Calculated properties

TiNiBa2O5 (space group #47) by r2SCAN+rVV10 -> volume of the unit cell 120.6 Å³, number of atoms in the cell 9
IrZrP (space group #189) by PET-MAD-S 1.6 (machine-learned potential) -> volume of the unit cell 139.4 Å³, number of atoms in the cell 9
Al3AgHg4 (space group #123) by optB86b-vdW -> unit cell volume (Z = 1) 161.8 Å³
W2NbTa (space group #10) by DFT-PBEsol -> unit cell volume 65.83 Å³, number of atoms in the cell 4
Pt5Ir (space group #123) by DFT-PBEsol -> unit cell volume 89.23 Å³, number of formula units Z 1
KMnI3 (space group P21/c) by hybrid DFT (HSE06) -> cell volume V (Z = 4) 983.4 Å³
SrAs2 (space group #11) by r2SCANh -> volume of the conventional unit cell 155.3 Å³, number of atoms in the cell 6
SnRu6La12 (space group #204) by DFT (r2SCAN) -> cell volume 1094 Å³, number of atoms in the cell 38